DFT results

- Ir5MgV4 (P4/mmm): r²SCAN absorption of a small sphere in water (400 to 700 nm) 8.9 μm²/μm³, absorption of a small sphere in water (700 to 1350 nm) 3.8 μm²/μm³
- Hg3STe3Zn (Amm2): PBEsol volume 30.4 Å³ per atom
- AsFInNaO4 (C2/c): r²SCAN electron density of states mass 0.42 m_e, effective density of conduction states at 300 K 6.8e+18 per cm³, distance to the next conduction band 2.49 eV, hole mass 4.5 m_e, hole density of states mass 5.7 m_e, effective density of valence states at 300 K 3.4e+20 per cm³
- AmF8Fr3 (I4/mmm): r²SCAN hole mass (in the ab plane) 26 m_e, hole mass (along c) 6.0 m_e